Simulation summary

tetragonal yttrium oxyfluoride, carbon-for-oxygen substitution (CO) by r2SCAN with HSE06 band edges -> no. of unpaired electrons for defect charge +4 0.00, no. of unpaired electrons for defect charge +2 2, no. of unpaired electrons for defect charge +1 1, no. of unpaired electrons for defect charge 0 0.00, no. of unpaired electrons for defect charge -1 1, no. of unpaired electrons for defect charge -2 0.00
orthorhombic Ba$_2$ZnSb$_2$ in Ibam, #72, lanthanum-for-barium substitution (LaBa) by r2SCAN+rVV10 with HSE06 band edges -> (0/+) donor level above the valence band 0.77 eV, (0/+) donor level below the conduction band 0.03 eV